Calculated properties

CuAgSrBaO₄ (#47) was studied in r²SCAN, where its unit cell volume (Z = 1) equals 119.8 Å³.

ZnO (F-43m) was studied in AFQMC, where its unit cell volume (Z = 4) equals 95.16 Å³ and its volume per atom equals 11.90 Å³.

SrCu2Sb2 (P4/nmm) was studied in r²SCAN, where its unit cell volume equals 224.2 Å³ and its number of formula units Z equals 2.

Within HSE06, ZnCd₂Be₂Te₅ (#160) is found to have a unit cell volume (hexagonal axes) of 860.0 Å³ and a number of formula units Z of 3.

Within r²SCAN, PtHo₂ (#62) is found to have a unit cell volume of 291.2 Å³, a number of atoms in the cell of 12 and a volume per atom of 24.27 Å³.

Within r²SCAN+rVV10, zirconium(I) iodide (ZrI) (#129) is found to have a unit cell volume of 124.1 Å³ and a number of formula units Z of 2.

Within GGA-PBEsol, EuAu (Cmcm) is found to have a unit cell volume (8 atoms) of 205.1 Å³.

Within PET-OMAD-S (machine-learned potential), chalcopyrite silver gallium disulfide is found to have a unit cell volume (Z = 4) of 335.4 Å³.

NiTm₃Ge₄ (#190) was studied in GGA-PBE, where its unit cell volume equals 324.2 Å³ and its number of atoms in the cell equals 16.

C15 Al₂Ca (#227) was studied in PET-OMATPES (a learned potential that was trained on r²SCAN), at its own relaxed structure and not DFT's, where its unit cell volume equals 508.6 Å³ and its number of formula units Z equals 8.

Within BEEF-vdW, SnIrSr (#129) is found to have a unit cell volume of 158.3 Å³ and a number of atoms in the cell of 6.

SbTe₄ (#124) was studied in PET-OMAD-S (machine-learned potential), where its unit cell volume equals 309.1 Å³, its number of formula units Z equals 2 and its volume per atom equals 30.91 Å³.

AlCuSiSe₄ (#82) was studied in HSE06+D3, where its unit cell volume (14 atoms) equals 301.6 Å³.

Within GGA-PBEsol, Hg₅STe₄ (#160) is found to have a unit cell volume (hexagonal axes) of 981.8 Å³ and a number of formula units Z of 3.

Within r²SCAN, NpK₃Rb₂O₆ (#12) is found to have a unit cell volume of 462.2 Å³ and a number of atoms in the cell of 24.

Within GFN1-xTB (tight binding), Ga4AlP3As2 (R3m) is found to have a unit cell volume (hexagonal axes) of 682.1 Å³, a number of formula units Z of 3 and a volume per atom of 22.74 Å³.